Computed values

According to DFT (r2SCAN), SrGeF6 (space group R-3, No. 148) has an electron mass (in the ab plane) of 0.65 m_e and an electron mass (along c) of 0.63 m_e.
According to hybrid DFT (HSE06), Rb3YNp2S6 (space group C2/m, No. 12) has a calculated least direct gap of 1.79 eV.
According to DFT (r2SCAN), Rb5Hg3F12 (space group P-62m, No. 189) has a spin polarisation of current of -100 %.
At the hybrid DFT (HSE06) level, a V_O-Zn_Cu pair in cuprite Cu2O shows a binding energy (positive if they attract) (Fermi level at the valence band's top) of 0.24 eV, a binding energy (positive if they attract) (Fermi level at mid-gap) of 0.24 eV, a binding energy (positive if they attract) (Fermi level at the conduction band's bottom) of 0.33 eV and a binding energy (positive if they attract) (between neutral defects) of 0.22 eV.
According to DFT (r2SCAN), Zr2NbPd (space group P4/mmm, No. 123) has a bulk modulus of 136 GPa.
At the MGGAC level, MgNb2Ni3 (space group P4/mmm, No. 123) shows a density of states within about 0.2 eV of the Fermi level of 0.679 states/eV per atom.
At the r²SCAN with HSE06 band edges level, In vacancy in InO (space group I4/mmm) (remark: further charges may be stable) shows a transition level above valence band (+1/-1) of 0.78 eV, a transition level below conduction band (+1/-1) of 0.85 eV, a transition level above valence band (-1/-2) of 1.35 eV and a transition level below conduction band (-1/-2) of 0.29 eV.
According to r²SCAN shifted to the HSE06 gap, CePaO4 (space group R-3m, No. 166) has a refractive index at 589 nm (across c) of 2.91 and a refractive index at 589 nm (along c) of 3.00.
According to r²SCAN+rVV10 with HSE06 band edges, Cl on S's site in Ba3Sb2S7 (space group C2/c) (site 8f at 0.25 0.1 0.63, in the growth that favours it most) (remark: further charges may be stable) has a formation energy with Fermi level in mid gap of 0.64 eV.
At the DFT (r2SCAN) level, CaB2C2 (space group I4/mcm) shows a formation energy of -0.43 eV/atom.
According to DFT (r2SCAN), LaCr4Se8 (space group R-3m) (spins alternating (10-10) planes) has a magnetic moment of 0.01 μB/atom.
At the r²SCAN with HSE06 band edges level, ScIn3/6H-SiC(0001) (remark: this method failed its lab check) shows an electron barrier of 0.78 eV and a hole barrier of 2.13 eV.